According to DFT-r2SCAN, rhombohedral TlAg(CO3)2 [#148] has an electron effective mass of 0.81 electron masses.
At the DFT-r2SCAN level, the (11-20) facet of hexagonal TaNiCu [#187] (6.2 Å film) shows a density of states within about 0.2 eV of the Fermi level of 1.040 states/eV per atom.
According to DFT-r2SCAN, Sr4RhAu [P4/mmm] has an elastic constant (C11) of 47.7 GPa, an elastic constant (C12) of 36.1 GPa, an elastic constant (C13) of 10.4 GPa, an elastic constant (C33) of 72.0 GPa, an elastic constant (C44) of 4.5 GPa and an elastic constant (C66) of 32.0 GPa.
According to DFT-r2SCAN, rhombohedral La2Rh3Au [#166] has a nearest neighbours (Rh–Au) of 2.72 Å and a nearest neighbours (La–Rh) of 3.19 Å.
At the r²SCAN+rVV10 with HSE06 band edges level, the Bi2In4S9(101) [P2_1/m]/In6S7(101) [P2_1/m] heterojunction shows a valence offset (film less substrate) of -1.21 eV.
At the DFT-r2SCAN level, N_O–Mg_Hf in monoclinic hafnium oxide shows a binding energy (positive if they attract) (Mg_Hf(0) + N_O(+2) → Mg_Hf–N_O(+2)) of 3.28 eV, a binding energy (positive if they attract) (Mg_Hf(-2) + N_O(+2) → Mg_Hf–N_O(0)) of 1.74 eV and a binding energy (positive if they attract) (Mg_Hf(-2) + N_O(-1) → Mg_Hf–N_O(-3)) of -0.71 eV.
According to DFT-r2SCAN, the (110) facet of orthorhombic zinc tetraborate [#63] (outermost layer BO, subsurface 3 O, from the bulk band edges) has a surface electron affinity of 1.1 eV.
According to DFT-r2SCAN, monoclinic MgNi2As2 [#12] has a resistivity times mean free path along worst axis of 15.8 ×10⁻¹⁶ Ω m².
At the DFT-PBEsol level, monoclinic Sc4Te7Se [#8] shows a formation energy of -1.1 eV per atom.
At the DFT-HSE06 level, monoclinic PbGa4O8 [#12] shows a magnetic moment of 0.0 μB per atom.
According to DFT-r2SCAN, orthorhombic La6Zn5Si [#65] has a shear modulus of 26.7 GPa, a Young's modulus of 68.3 GPa, a Poisson ratio of 0.28, a density of 6.25 g/cm³, a hydrostatic bulk modulus of 51.8 GPa and a universal anisotropy index of 0.43.
At the r²SCAN+rVV10 level, amorphous La84Al16 oxide (remark: a learned potential made the glass; this method failed its lab check; its conductivities tend to be low) shows a Allen-Feldman thermal conductivity (100 K) of 0.419 W/(m K), a Allen-Feldman thermal conductivity (150 K) of 0.546 W/(m K), a Allen-Feldman thermal conductivity (200 K) of 0.624 W/(m K), a Allen-Feldman thermal conductivity (250 K) of 0.674 W/(m K), a Allen-Feldman thermal conductivity (400 K) of 0.745 W/(m K) and a Allen-Feldman thermal conductivity (500 K) of 0.764 W/(m K).
At the DFT-HSE06 level, rhombohedral Ir4Sb4TeSe3 [#146] shows a formation energy of -0.6 eV per atom.
At the DFT-r2SCAN level, V_Zn[0] in monoclinic Zn24Se6S17 [#6] (Zn-rich) shows a formation energy of 0.5 eV.
At the DFT-r2SCAN level, triclinic NaPr(SeO4)2 [#2] shows a highest phonon frequency of 955 cm-1, a highest longitudinal phonon frequency at gamma of 955 cm-1, a mean phonon frequency of 375 cm-1, a Debye temperature of the mean phonon frequency of 718 K, a widest phonon gap of 313 cm-1 and a zero point energy of 69.7 meV/atom.
According to HSE06 with spin–orbit coupling, p-type conduction in tetragonal MgHfN2 [#141] has a highest power factor over relaxation time (300 K) of 6.5 ×10¹⁰ W/(m K² s), a highest power factor over relaxation time (600 K) of 24 ×10¹⁰ W/(m K² s) and a highest power factor over relaxation time (900 K) of 50 ×10¹⁰ W/(m K² s).